{"formula": "monoclinic NiMnO(SO4)", "sg": "C2/c, monoclinic", "xc": "r2SCAN+U", "volume of the unit cell [Å³]": 370.9, "number of atoms in the cell": 32}
{"formula": "tetragonal WRe2Fe8Be4Si", "sg": "P4/mmm, tetragonal", "xc": "r2SCAN", "unit cell volume [Å³]": 180.6, "number of formula units Z": 1}